compound; space group; system; method; result; measured
La5Rh3In2; I213, cubic; -; r2SCAN meta-GGA; "energy above hull 14 meV/atom; cohesive energy 4.82 eV/atom; states at Fermi level 1.06 per eV per atom; unenhanced Sommerfeld coefficient 25.0 mJ/(mol K²); density 7.69 g/cm³"; -
IrPdSi2; Pmc21, orthorhombic; -; r2SCAN meta-GGA; "energy above hull 21 meV/atom; cohesive energy 5.80 eV/atom; states at Fermi level 0.20 per eV per atom; unenhanced Sommerfeld coefficient 1.88 mJ/(mol K²); density 10.15 g/cm³; formation energy with spin-orbit coupling -0.650 eV/atom"; -
TiNiRhPd; Pmmm, orthorhombic; -; r2SCAN meta-GGA; "energy above hull 26 meV/atom; cohesive energy 5.30 eV/atom; states at Fermi level 0.48 per eV per atom; unenhanced Sommerfeld coefficient 4.52 mJ/(mol K²); density 9.76 g/cm³"; -
ZrCo (zirconium cobalt); Pnma, orthorhombic; -; r2SCAN meta-GGA; "energy above hull 123 meV/atom; cohesive energy 5.40 eV/atom; states at Fermi level 0.47 per eV per atom; unenhanced Sommerfeld coefficient 2.22 mJ/(mol K²); density 7.66 g/cm³"; ZrCo (Pm-3m): density 7.7 g/cm³
Nb2Ru3Ga; P4/mmm; -; r2SCAN meta-GGA; "energy above hull 100 meV/atom; cohesive energy 6.16 eV/atom; states at Fermi level 0.74 per eV per atom; unenhanced Sommerfeld coefficient 10.44 mJ/(mol K²); density 10.29 g/cm³"; -
BaMg2PdZn; P4/mmm, tetragonal; -; r2SCAN meta-GGA; "energy above hull 85 meV/atom; cohesive energy 2.52 eV/atom; states at Fermi level 0.52 per eV per atom; unenhanced Sommerfeld coefficient 6.15 mJ/(mol K²); density 4.58 g/cm³"; -
CaBi2NbO8; Cmmm; -; r2SCAN meta-GGA; "energy above hull 89 meV/atom; cohesive energy 4.91 eV/atom; states at Fermi level 0.15 per eV per atom; unenhanced Sommerfeld coefficient 4.3 mJ/(mol K²); density 6.78 g/cm³; formation energy with spin-orbit coupling -1.848 eV/atom"; -
La2Pd2Ge; Immm, orthorhombic; -; r2SCAN meta-GGA; "energy above hull 38 meV/atom; cohesive energy 4.90 eV/atom; states at Fermi level 0.26 per eV per atom; unenhanced Sommerfeld coefficient 3.10 mJ/(mol K²); density 8.23 g/cm³"; -
LaSe2 (lanthanum diselenide); I4/mmm, tetragonal; -; r²SCAN+rVV10; "energy above hull 53 meV/atom; cohesive energy 5.20 eV/atom; states at Fermi level 0.15 per eV per atom; unenhanced Sommerfeld coefficient 1.05 mJ/(mol K²); density 6.43 g/cm³"; -
changoite (Na2Zn(SO4)2·4H2O); -; -; r2SCAN meta-GGA; "vibrational entropy (50 K) 30 J/(mol K); vibrational entropy (100 K) 108 J/(mol K); vibrational entropy (200 K) 260 J/(mol K); vibrational entropy (298 K) 382 J/(mol K); vibrational entropy (600 K) 670 J/(mol K); vibrational entropy (1000 K) 925 J/(mol K)"; -
Pt3Pd; P63/mmc; (0001) surface, 4.6 Å film; PBEsol+DMFT; electronic heat capacity coefficient γ 14.072 mJ/(mol K²); -
Ba2Bi2O5; P21/c, monoclinic; -; harmonic phonons in HSE06 (as a correction to r²SCAN's); "ratio of the lowest phonon gap's upper edge to its lower (1 if there is no gap) by HSE06 1.08; zero-point energy by HSE06 42.3 meV per atom; vibrational entropy at 298 K by HSE06 288.9 J/(mol K); harmonic heat capacity at 298 K by HSE06 196.2 J/(mol K)"; -
Pd8InAl2; C2/m; -; r2SCAN meta-GGA; "energy above hull 29 meV/atom; cohesive energy 4.47 eV/atom; states at Fermi level 0.35 per eV per atom; unenhanced Sommerfeld coefficient 9.1 mJ/(mol K²); density 10.21 g/cm³"; -
Mg2NCl (magnesium nitride chloride); R-3m, rhombohedral; -; r²SCAN, harmonic; "ratio of the lowest phonon gap's upper edge to its lower (1 if there is no gap) by r2SCAN 1; zero-point energy by r2SCAN 57.3 meV per atom; vibrational entropy at 298 K by r2SCAN 82.8 J/(mol K)"; -
FeB-type hafnium monosilicide (HfSi); -; -; PET-OMAD-S (machine-learned potential); "lowest optical phonon at the zone centre (negative if imaginary) 109.2 cm⁻¹; mean linear thermal expansion coefficient at 300 K 8.341 10⁻⁶/K; mean Grüneisen parameter at 300 K 1.628; heat capacity at constant pressure at 300 K 45.02 J/(mol K); entropy at 298.15 K 56.38 J/(mol K)"; -
La11Ag9Au4; Cmmm, orthorhombic; -; r2SCAN meta-GGA; "energy above hull 36 meV/atom; cohesive energy 3.90 eV/atom; states at Fermi level 0.78 per eV per atom; unenhanced Sommerfeld coefficient 43.9 mJ/(mol K²); density 8.48 g/cm³; formation energy with spin-orbit coupling -0.463 eV/atom"; -
Ti6Al2O; P-3m1, trigonal; at 9 GPa; PBEsol+DMFT; electronic heat capacity coefficient γ 22.113 mJ/(mol K²); -
PtPd3P; C2/m, monoclinic; -; PBEsol+DMFT; electronic heat capacity coefficient γ 4.515 mJ/(mol K²); -
TiRe3S4Se4; P3m1, trigonal; -; PBEsol+DMFT; electronic heat capacity coefficient γ 27.08 mJ/(mol K²); -
Ta2Mo; I4/mmm, tetragonal; -; r2SCAN meta-GGA; "energy above hull 0.0 meV/atom; cohesive energy 7.34 eV/atom; states at Fermi level 0.92 per eV per atom; unenhanced Sommerfeld coefficient 6.48 mJ/(mol K²); density 14.81 g/cm³; formation energy with spin-orbit coupling -0.165 eV/atom"; -
Pd3PtAs8; R-3, rhombohedral; -; r2SCAN meta-GGA; "energy above hull 0.0 meV/atom; cohesive energy 3.82 eV/atom; states at Fermi level 0.08 per eV per atom; unenhanced Sommerfeld coefficient 2.3 mJ/(mol K²); density 8.46 g/cm³; formation energy with spin-orbit coupling -0.405 eV/atom"; -
Rb2Al2Sb3; C2/m; -; r²SCAN+rVV10; "isochoric heat capacity (50 K) 83.3 J/(mol K); isochoric heat capacity (100 K) 128.8 J/(mol K); isochoric heat capacity (200 K) 158.9 J/(mol K); isochoric heat capacity (298 K) 166.6 J/(mol K); isochoric heat capacity (600 K) 172.9 J/(mol K); isochoric heat capacity (1000 K) 173.6 J/(mol K)"; -
SrY2Pd3; P4/mmm, tetragonal; -; r2SCAN meta-GGA; "energy above hull 23 meV/atom; cohesive energy 4.52 eV/atom; states at Fermi level 0.56 per eV per atom; unenhanced Sommerfeld coefficient 7.86 mJ/(mol K²); density 7.09 g/cm³"; -
EuIn2Sn; P4/mmm; -; r2SCAN meta-GGA; "energy above hull 0.0 meV/atom; cohesive energy 3.06 eV/atom; states at Fermi level 0.58 per eV per atom; unenhanced Sommerfeld coefficient 5.44 mJ/(mol K²); density 7.89 g/cm³; formation energy with spin-orbit coupling -0.510 eV/atom"; -
VSn4S8Se2; P3m1; -; PBEsol+DMFT; electronic heat capacity coefficient γ 61.80 mJ/(mol K²); -
La3Fe2Ge4; C2/m, monoclinic; applied [100]–[010] shear of +2.4%; PBEsol+DMFT; electronic heat capacity coefficient γ 25.524 mJ/(mol K²); -
VMoMnFeAl; R3m, rhombohedral; -; r2SCAN meta-GGA; "energy above hull 110 meV/atom; cohesive energy 4.52 eV/atom; states at Fermi level 0.27 per eV per atom; unenhanced Sommerfeld coefficient 3.20 mJ/(mol K²); density 6.90 g/cm³"; -
Rh5Cu2GaB2; P4/mbm, tetragonal; -; r2SCAN meta-GGA; "energy above hull 48 meV/atom; cohesive energy 5.34 eV/atom; states at Fermi level 0.50 per eV per atom; unenhanced Sommerfeld coefficient 11.7 mJ/(mol K²); density 10.04 g/cm³"; -
Ca4CuIn; C2/c, monoclinic; -; r2SCAN meta-GGA; "energy above hull 82 meV/atom; cohesive energy 2.65 eV/atom; states at Fermi level 0.61 per eV per atom; unenhanced Sommerfeld coefficient 8.70 mJ/(mol K²); density 3.05 g/cm³"; -
Ag3CuF8; R-3m; -; r2SCAN meta-GGA; "energy above hull 0.0 meV/atom; cohesive energy 3.10 eV/atom; states at Fermi level 0.08 per eV per atom; unenhanced Sommerfeld coefficient 2.3 mJ/(mol K²); density 5.90 g/cm³"; -
SrPd2GaP; I4mm, tetragonal; -; PBEsol+DMFT; electronic heat capacity coefficient γ 4.850 mJ/(mol K²); -
trirutile Al2TeO6; -; -; r2SCAN meta-GGA; "isochoric heat capacity (50 K) 6.3 J/(mol K); isochoric heat capacity (100 K) 34.2 J/(mol K); isochoric heat capacity (200 K) 100.8 J/(mol K); isochoric heat capacity (298 K) 146.7 J/(mol K); isochoric heat capacity (600 K) 198.9 J/(mol K); isochoric heat capacity (1000 K) 214.2 J/(mol K)"; -